First-principles data

TlCr3O8 (P-3, No. 147) was studied in r2SCAN+U, where its effective density of valence states at 300 K equals 3.5e+20 per cm³, its distance to the next valence band of its spin equals 0.03 eV and its distance to the valence top of the other spin equals 0.82 eV.
Ho on AlP(110) was studied in DFT-r2SCAN, where its interface energy equals -1.18 J/m².
Within r2SCAN+rVV10, Ba2UTiS6 (C2/m, No. 12) is found to have a resistivity times mean free path along worst axis of 154 ×10⁻¹⁶ Ω m² and a spin polarisation of current of 100 %.
RbBa2BiO5 (Immm, No. 71) was studied in DFT-r2SCAN, where its rms displacement along one axis at 298 K (Rb) equals 0.156 Å, its rms displacement along one axis at 298 K (Ba) equals 0.084 Å, its rms displacement along one axis at 298 K (Bi) equals 0.068 Å and its rms displacement along one axis at 298 K (O) equals 0.117 Å.
RuHBr4 (C2/c, No. 15) was studied in r2SCAN+rVV10, where its field gradient Vzz (Ru) equals -17.3 ×10²¹ V/m², its field gradient's asymmetry (Ru) equals 0.04, its quadrupole coupling size (Ru) equals 192 MHz, its highest NQR line (Ru) equals 57.6 MHz, its field gradient Vzz (H) equals 0.44 ×10²¹ V/m² and its field gradient's asymmetry (H) equals 0.04.
Within r2SCAN+rVV10, P-3m1 Ag2F(10-10) on R-3c InF3(01-12) is found to have a shortest distance across of 2.05 Å and an interface dipole of 0.147 eV.
Within DFT-r2SCAN, Y3Pd2PtSn3 (P-62m) is found to have a states at the Fermi level per eV per atom of its element (Y 4d) of 0.43, a states at the Fermi level per eV per atom of its element (Pd 4d) of 0.12, a states at the Fermi level per eV per atom of its element (Pt 5d) of 0.15, a states at the Fermi level per eV per atom of its element (Sn 5s) of 0.027 and a states at the Fermi level per eV per atom of its element (Sn 5p) of 0.20.
Li2H6S3O (Cm) was studied in HSE06+D3, where its density equals 1.317 g/cm³, its mean distance to the nearest neighbour equals 1.380 Å, its lattice constant a equals 8.591 Å, its lattice constant b equals 9.754 Å, its lattice constant c equals 4.160 Å and its β of the conventional cell equals 107.1 °.
Na6GaAs3 (P-1) was studied in r2SCAN shifted to the HSE06 gap, where its refractive index at 589 nm (perpendicular to the ab plane) equals 2.89, its refractive index at 589 nm (nearly perpendicular to the ac plane) equals 3.34 and its refractive index at 589 nm (at 4° from a) equals 3.37.
Cs2As3 (Fmmm, No. 69) was studied in r2SCAN+rVV10, where its distance to the next valence band equals 0.63 eV.
Within DFT-HSE06, CsEuTe3O8 (P-1, No. 2) is found to have a theoretical least direct gap of 2.41 eV.
Within DFT-r2SCAN, Pt substituting for Cu in Ti3Cu2Al (P4/mmm) (1 in 8) is found to have a lattice constant a of 2.797 Å, a lattice constant c of 11.36 Å, a mean distance from the doped site to its 12 nearest neighbours of 2.744 Å and a change in volume per atom of 0.816 %.